We ran r2SCAN + SOC on n-type carriers in orthorhombic HfPdSi (Pnma) (remark: The undoped crystal's own electrons and holes change the coefficient by 10 μV/K or more up to 10²⁰ per cm³ at 300 K, up to 10²⁰ at 600 K and up to 10²¹ at 900 K, and the second set's often at heavier doping and lower temperature too. Those values hang on the overlap, and on giving electrons and holes the same relaxation time. HSE06 gives these bands no gap) and found that its absolute Seebeck coefficient S(T = 600 K) at doping level N = 1e+18 cm⁻³ is -4 uV/K, its absolute Seebeck coefficient S(T = 600 K) at doping level N = 1e+19 cm⁻³ is -6 uV/K, its absolute Seebeck coefficient S(T = 600 K) at doping level N = 1e+20 cm⁻³ is -22 uV/K and its absolute Seebeck coefficient S(T = 600 K) at doping level N = 1e+21 cm⁻³ is -70 uV/K.
When holes in the valence band of double perovskite Ca2ScNbO6 is calculated with r2SCAN + SOC (remark: The holes are so heavy that they may hop rather than move in bands, which the calculation assumes), the absolute Seebeck coefficient S(T = 600 K) at doping level N = 1e+18 cm⁻³ is 883 uV/K, the absolute Seebeck coefficient S(T = 600 K) at doping level N = 1e+19 cm⁻³ is 685 uV/K, the absolute Seebeck coefficient S(T = 600 K) at doping level N = 1e+20 cm⁻³ is 486 uV/K and the absolute Seebeck coefficient S(T = 600 K) at doping level N = 1e+21 cm⁻³ is 291 uV/K.
When holes in the valence band of cubic strontium hafnate is calculated with HSE06 + SOC, the absolute Seebeck coefficient S(T = 600 K) at doping level N = 1e+18 cm⁻³ is 810 uV/K, the absolute Seebeck coefficient S(T = 600 K) at doping level N = 1e+19 cm⁻³ is 612 uV/K, the absolute Seebeck coefficient S(T = 600 K) at doping level N = 1e+20 cm⁻³ is 414 uV/K and the absolute Seebeck coefficient S(T = 600 K) at doping level N = 1e+21 cm⁻³ is 220 uV/K.
When electrons in CuCd2GaTe4 (I-42m) is calculated with HSE06 + SOC, the absolute Seebeck coefficient S(T = 600 K) at doping level N = 1e+18 cm⁻³ is -316 uV/K, the absolute Seebeck coefficient S(T = 600 K) at doping level N = 1e+19 cm⁻³ is -158 uV/K and the absolute Seebeck coefficient S(T = 600 K) at doping level N = 1e+20 cm⁻³ is -102 uV/K.
When holes in C10H16O10Zn (P-1) is calculated with r2SCAN + SOC (remark: The holes are so heavy that they may hop rather than move in bands, which the calculation assumes), the absolute Seebeck coefficient S(T = 600 K) at doping level N = 1e+18 cm⁻³ is 727 uV/K, the absolute Seebeck coefficient S(T = 600 K) at doping level N = 1e+19 cm⁻³ is 528 uV/K, the absolute Seebeck coefficient S(T = 600 K) at doping level N = 1e+20 cm⁻³ is 330 uV/K and the absolute Seebeck coefficient S(T = 600 K) at doping level N = 1e+21 cm⁻³ is 126 uV/K.
We ran r2SCAN + SOC on holes in the valence band of orthorhombic CaYCuSe3 (Cmcm) and found that its absolute Seebeck coefficient S(T = 600 K) at doping level N = 1e+18 cm⁻³ is 617 uV/K, its absolute Seebeck coefficient S(T = 600 K) at doping level N = 1e+19 cm⁻³ is 420 uV/K, its absolute Seebeck coefficient S(T = 600 K) at doping level N = 1e+20 cm⁻³ is 237 uV/K and its absolute Seebeck coefficient S(T = 600 K) at doping level N = 1e+21 cm⁻³ is 94 uV/K.
We ran HSE06 + SOC on holes in LaMg3Sb3 (R-3) and found that its absolute Seebeck coefficient S(T = 600 K) at doping level N = 1e+18 cm⁻³ is 466 uV/K, its absolute Seebeck coefficient S(T = 600 K) at doping level N = 1e+19 cm⁻³ is 276 uV/K, its absolute Seebeck coefficient S(T = 600 K) at doping level N = 1e+20 cm⁻³ is 131 uV/K and its absolute Seebeck coefficient S(T = 600 K) at doping level N = 1e+21 cm⁻³ is 46 uV/K.
We ran HSE06 + SOC on n-type carriers in monoclinic sodium aluminum hexahydride (Na3AlH6) (P21/c) and found that its absolute Seebeck coefficient S(T = 600 K) at doping level N = 1e+18 cm⁻³ is -474 uV/K, its absolute Seebeck coefficient S(T = 600 K) at doping level N = 1e+19 cm⁻³ is -280 uV/K and its absolute Seebeck coefficient S(T = 600 K) at doping level N = 1e+20 cm⁻³ is -112 uV/K.
We ran r2SCAN + SOC on n-type carriers in monoclinic indium monoselenide and found that its absolute Seebeck coefficient S(T = 600 K) at doping level N = 1e+18 cm⁻³ is -541 uV/K, its absolute Seebeck coefficient S(T = 600 K) at doping level N = 1e+19 cm⁻³ is -346 uV/K, its absolute Seebeck coefficient S(T = 600 K) at doping level N = 1e+20 cm⁻³ is -179 uV/K and its absolute Seebeck coefficient S(T = 600 K) at doping level N = 1e+21 cm⁻³ is -90 uV/K.
We ran r2SCAN + SOC on n-type carriers in trigonal Sr3SeS2 (P-3m1) and found that its absolute Seebeck coefficient S(T = 600 K) at doping level N = 1e+18 cm⁻³ is -585 uV/K, its absolute Seebeck coefficient S(T = 600 K) at doping level N = 1e+19 cm⁻³ is -388 uV/K, its absolute Seebeck coefficient S(T = 600 K) at doping level N = 1e+20 cm⁻³ is -199 uV/K and its absolute Seebeck coefficient S(T = 600 K) at doping level N = 1e+21 cm⁻³ is -61 uV/K.
We ran r2SCAN + SOC on holes in Y3PO3 (C2/m) and found that its absolute Seebeck coefficient S(T = 600 K) at doping level N = 1e+18 cm⁻³ is 648 uV/K, its absolute Seebeck coefficient S(T = 600 K) at doping level N = 1e+19 cm⁻³ is 450 uV/K, its absolute Seebeck coefficient S(T = 600 K) at doping level N = 1e+20 cm⁻³ is 256 uV/K and its absolute Seebeck coefficient S(T = 600 K) at doping level N = 1e+21 cm⁻³ is 82 uV/K.
We ran r2SCAN + SOC on holes in Ca2In2S5 (P-3m1) (remark: The undoped crystal's own electrons and holes change the coefficient by 10 μV/K or more up to 10¹⁸ per cm³ at 900 K, and the second set's often at heavier doping and lower temperature too. Those values hang on the gap, and on giving electrons and holes the same relaxation time. r2SCAN usually makes a gap too narrow. HSE06 gives these bands a gap of 1.64 eV) and found that its absolute Seebeck coefficient S(T = 600 K) at doping level N = 1e+18 cm⁻³ is 634 uV/K, its absolute Seebeck coefficient S(T = 600 K) at doping level N = 1e+19 cm⁻³ is 436 uV/K, its absolute Seebeck coefficient S(T = 600 K) at doping level N = 1e+20 cm⁻³ is 243 uV/K and its absolute Seebeck coefficient S(T = 600 K) at doping level N = 1e+21 cm⁻³ is 67 uV/K.
When n-type carriers in orthorhombic BaLaAuTe2Se (Cmcm) is calculated with HSE06 + SOC, the absolute Seebeck coefficient S(T = 600 K) at doping level N = 1e+18 cm⁻³ is -542 uV/K, the absolute Seebeck coefficient S(T = 600 K) at doping level N = 1e+19 cm⁻³ is -347 uV/K, the absolute Seebeck coefficient S(T = 600 K) at doping level N = 1e+20 cm⁻³ is -173 uV/K and the absolute Seebeck coefficient S(T = 600 K) at doping level N = 1e+21 cm⁻³ is -59 uV/K.
We ran r2SCAN + SOC on n-type carriers in cubic Tl3TaS4 (I-43m) and found that its absolute Seebeck coefficient S(T = 600 K) at doping level N = 1e+18 cm⁻³ is -598 uV/K, its absolute Seebeck coefficient S(T = 600 K) at doping level N = 1e+19 cm⁻³ is -401 uV/K, its absolute Seebeck coefficient S(T = 600 K) at doping level N = 1e+20 cm⁻³ is -214 uV/K and its absolute Seebeck coefficient S(T = 600 K) at doping level N = 1e+21 cm⁻³ is -98 uV/K.
We ran HSE06 + SOC on holes in the valence band of trigonal AlGeO3 (P-31m) and found that its absolute Seebeck coefficient S(T = 600 K) at doping level N = 1e+18 cm⁻³ is 583 uV/K, its absolute Seebeck coefficient S(T = 600 K) at doping level N = 1e+19 cm⁻³ is 386 uV/K, its absolute Seebeck coefficient S(T = 600 K) at doping level N = 1e+20 cm⁻³ is 203 uV/K and its absolute Seebeck coefficient S(T = 600 K) at doping level N = 1e+21 cm⁻³ is 101 uV/K.
When holes in the valence band of monoclinic Ba2SrIn2As4 (C2/m) is calculated with r2SCAN + SOC (remark: The undoped crystal's own electrons and holes change the coefficient by 10 μV/K or more up to 10¹⁸ per cm³ at 600 K and up to 10¹⁹ at 900 K, and the second set's often at heavier doping and lower temperature too. Those values, of which some even have their sign reversed, hang on the gap, and on giving electrons and holes the same relaxation time. r2SCAN usually makes a gap too narrow. HSE06 gives these bands a gap of 0.73 eV), the absolute Seebeck coefficient S(T = 600 K) at doping level N = 1e+18 cm⁻³ is 181 uV/K, the absolute Seebeck coefficient S(T = 600 K) at doping level N = 1e+19 cm⁻³ is 389 uV/K, the absolute Seebeck coefficient S(T = 600 K) at doping level N = 1e+20 cm⁻³ is 210 uV/K and the absolute Seebeck coefficient S(T = 600 K) at doping level N = 1e+21 cm⁻³ is 74 uV/K.
We ran r2SCAN + SOC on n-type carriers in hydroxylborite (Mg3(BO3)(OH)3) and found that its absolute Seebeck coefficient S(T = 600 K) at doping level N = 1e+18 cm⁻³ is -555 uV/K, its absolute Seebeck coefficient S(T = 600 K) at doping level N = 1e+19 cm⁻³ is -358 uV/K, its absolute Seebeck coefficient S(T = 600 K) at doping level N = 1e+20 cm⁻³ is -173 uV/K and its absolute Seebeck coefficient S(T = 600 K) at doping level N = 1e+21 cm⁻³ is -44 uV/K.
When n-type carriers in monoclinic K3VO3S (P21/m) is calculated with r2SCAN + SOC (remark: The electrons are so heavy that they may hop rather than move in bands, which the calculation assumes), the absolute Seebeck coefficient S(T = 600 K) at doping level N = 1e+18 cm⁻³ is -807 uV/K, the absolute Seebeck coefficient S(T = 600 K) at doping level N = 1e+19 cm⁻³ is -609 uV/K, the absolute Seebeck coefficient S(T = 600 K) at doping level N = 1e+20 cm⁻³ is -410 uV/K and the absolute Seebeck coefficient S(T = 600 K) at doping level N = 1e+21 cm⁻³ is -211 uV/K.
We ran r2SCAN + SOC on holes in the valence band of cubic Hg3BeTe4 (P-43m) (remark: The undoped crystal's own electrons and holes change the coefficient by 10 μV/K or more up to 10¹⁹ per cm³ at 600 K and up to 10¹⁹ at 900 K, and the second set's often at heavier doping and lower temperature too. Those values, of which some even have their sign reversed, hang on the gap, and on giving electrons and holes the same relaxation time. r2SCAN usually makes a gap too narrow. HSE06 gives these bands a gap of 0.63 eV) and found that its absolute Seebeck coefficient S(T = 600 K) at doping level N = 1e+18 cm⁻³ is 10 uV/K, its absolute Seebeck coefficient S(T = 600 K) at doping level N = 1e+19 cm⁻³ is 370 uV/K, its absolute Seebeck coefficient S(T = 600 K) at doping level N = 1e+20 cm⁻³ is 200 uV/K and its absolute Seebeck coefficient S(T = 600 K) at doping level N = 1e+21 cm⁻³ is 72 uV/K.
When n-type carriers in orthorhombic Hf2CuGe4 (Cmcm) is calculated with r2SCAN + SOC (remark: The undoped crystal's own electrons and holes change the coefficient by 10 μV/K or more up to 10²⁰ per cm³ at 300 K, up to 10²¹ at 600 K and up to 10²¹ at 900 K, and the second set's often at heavier doping and lower temperature too. Those values, of which some even have their sign reversed, hang on the overlap, and on giving electrons and holes the same relaxation time), the absolute Seebeck coefficient S(T = 600 K) at doping level N = 1e+21 cm⁻³ is 11 uV/K.
When n-type carriers in cubic Cs2NaErF6 (Fm-3m) is calculated with HSE, the absolute Seebeck coefficient S(T = 600 K) at doping level N = 1e+18 cm⁻³ is -481 uV/K, the absolute Seebeck coefficient S(T = 600 K) at doping level N = 1e+19 cm⁻³ is -285 uV/K and the absolute Seebeck coefficient S(T = 600 K) at doping level N = 1e+20 cm⁻³ is -115 uV/K.
When n-type carriers in tetragonal CdIn2GeN4 (I-42m) is calculated with HSE06 + SOC, the absolute Seebeck coefficient S(T = 600 K) at doping level N = 1e+18 cm⁻³ is -311 uV/K, the absolute Seebeck coefficient S(T = 600 K) at doping level N = 1e+19 cm⁻³ is -137 uV/K and the absolute Seebeck coefficient S(T = 600 K) at doping level N = 1e+20 cm⁻³ is -43 uV/K.
When holes in the valence band of triclinic BaAg2SnSe3S (P1) is calculated with r2SCAN + SOC (remark: The undoped crystal's own electrons and holes change the coefficient by 10 μV/K or more up to 10¹⁸ per cm³ at 600 K and up to 10¹⁹ at 900 K, and the second set's often at heavier doping and lower temperature too. Those values hang on the gap, and on giving electrons and holes the same relaxation time. r2SCAN usually makes a gap too narrow. HSE06 gives these bands a gap of 0.98 eV), the absolute Seebeck coefficient S(T = 600 K) at doping level N = 1e+18 cm⁻³ is 452 uV/K, the absolute Seebeck coefficient S(T = 600 K) at doping level N = 1e+19 cm⁻³ is 280 uV/K and the absolute Seebeck coefficient S(T = 600 K) at doping level N = 1e+20 cm⁻³ is 113 uV/K.
We ran HSE06 + SOC on holes in the valence band of monoclinic CuAuTeSe3 (P21/m) and found that its absolute Seebeck coefficient S(T = 600 K) at doping level N = 1e+18 cm⁻³ is 180 uV/K, its absolute Seebeck coefficient S(T = 600 K) at doping level N = 1e+19 cm⁻³ is 316 uV/K, its absolute Seebeck coefficient S(T = 600 K) at doping level N = 1e+20 cm⁻³ is 151 uV/K and its absolute Seebeck coefficient S(T = 600 K) at doping level N = 1e+21 cm⁻³ is 75 uV/K.